DFT results

At the DFT (r2SCAN) level, the gallium rhodium oxide GaRhO₃ [#148] (at 300 kelvin) shows a frequency at which the normalised accumulated lattice thermal conductivity reaches 50% of 79 cm-1 and a frequency at which the normalised accumulated lattice thermal conductivity reaches 90% of 190 cm-1.